Computed values

W6OsTiBa16O40 (space group Cm) by HSE06 -> E_form -2.6 eV atom⁻¹